Within r²SCAN, intrinsic part, bands filled at 300 K, Ta₃Bi₁₃H₄ (tantalum bismuth hydride) (space group Pmma) is found to have an intrinsic spin Hall conductivity calculated with r²SCAN of 403 ħ/e S/cm and a r²SCAN intrinsic SHC for a spin current polarized along its flow direction of 306 ħ/e S/cm.

GePaSb (space group P4/nmm) was studied in r²SCAN, intrinsic part, bands filled at 300 K, where its intrinsic spin Hall conductivity calculated with r²SCAN equals -250 ħ/e S/cm and its r²SCAN intrinsic SHC for a spin current polarized along its flow direction equals 223 ħ/e S/cm.